Simulation summary

Calculations on SnSe grown at 450 °C (anion share 0.9) with Na at a doping level of 10^15.4 cm⁻³ with VASP (PBEsol with hybrid band edges) (remark: in holes, at the solubility limit) yield a log10 of the maximum achievable doping in cm⁻³ of 19.88.